DFT results

## In4As3N in P-43m, No. 215
GFN1-xTB (tight binding) results
unit-cell volume: 196.8 Å³
number of atoms in the cell: 8

## YCo2H6 in P6/mmm, No. 191
r2SCAN results
unit-cell volume (9 atoms): 68.94 Å³

## MoP in P-6m2
PET-OMAD-S (machine-learned potential) results
unit-cell volume: 28.15 Å³
number of atoms in the cell: 2

## LiSbTe2 in P-3m1, No. 164
PBEsol results
unit-cell volume (Z = 1): 109.8 Å³
volume per atom: 27.45 Å³

## BeZnS2 in Pmn2_1, No. 31
PBEsol results
unit-cell volume (Z = 2): 132.4 Å³
volume per atom: 16.55 Å³

## Ca2Pt4P3 in I-4m2
r2SCAN results
unit-cell volume (Z = 2): 321.1 Å³

## Li4CaAs2 in R-3m, No. 166
optB88-vdW results
unit-cell volume (hexagonal axes): 380.5 Å³
number of formula units Z: 3

## Ca2MoO5 in I4mm, No. 107
r2SCAN results
unit-cell volume (16 atoms): 276.5 Å³
volume per atom: 17.28 Å³

## CoNi2Cu in Cmmm, No. 65
LDA results
unit-cell volume: 81.95 Å³
number of atoms in the cell: 8
volume per atom: 10.24 Å³

## MgHg3STe3 in Amm2, No. 38
SCAN results
unit-cell volume (16 atoms): 509.2 Å³

## LuPd3B in Pm-3m, No. 221
HISS results
unit-cell volume: 76.99 Å³
number of formula units Z: 1

## Zr6SiAs2 in P-62m
r²SCAN+D3(BJ)+SOC results
unit-cell volume: 175.8 Å³
number of atoms in the cell: 9